DFT results

Compound & Symmetry & Functional & Result \\
\hline
FeNb5O14 & P-1 & HSE06 & calculated minimum direct band gap 3.36 eV \\
Ca5Cr3O12 & Pnma & r²SCAN+U & formation enthalpy -2.73 eV/atom \\
AcRhRuO6 & P312 & r2SCAN & total magnetic moment per atom 0.22 Bohr magnetons per atom \\
YHCl2 & P63/mmc & r²SCAN+rVV10 & volume per atom 19.5 Å³ per atom \\